Formula  Space group  Method  Result
cadmium zinc sulfide (CdZn2S3)  P3m1  DFT (LDA)  cell volume (6 atoms) 120.9 Å³
InGa3N4  P-4m2  DFT-PBEsol  volume of the unit cell 98.43 Å³; number of formula units Z 1; volume per atom 12.30 Å³
Mo2CSi  Imm2  PET-MAD-S 1.6 (machine-learned potential)  unit cell volume (8 atoms) 95.62 Å³; volume per atom 11.95 Å³
GdCd4O(BO3)3  Cm  r2SCANh  cell volume V (Z = 2) 430.2 Å³